Computed values

evGW0 from r²SCAN predicts that Be3GePN5 [P21] has a smallest direct gap from eigenvalue self-consistent GW0 of 7.30 eV. evGW0 from r²SCAN gives realgar (As4S4) a smallest direct gap from eigenvalue self-consistent GW0 of 3.05 eV. evGW0 from r²SCAN gives LiLa3Y3Al3Se14 [P3] a smallest direct gap from eigenvalue self-consistent GW0 of 3.69 eV. evGW0 from r²SCAN predicts that K2NiF4-type Ca2GeO4 has a smallest direct gap from eigenvalue self-consistent GW0 of 7.02 eV.